Compound & Symmetry & Theory & ΔH$_f$ [eV atom⁻¹] \\
\hline
monoclinic cobalt pyrovanadate (Co$_2$V$_2$O$_7$) & No. 14 & r2SCAN+U & -2.01 \\
tetragonal YPd$_5$Hg$_2$ & No. 139 & LDA & -0.54 \\
Ir2In2Ga & Immm & r2SCAN & -0.37 \\
ULi2NaS4 & I-4m2 & r2SCAN & -1.55 \\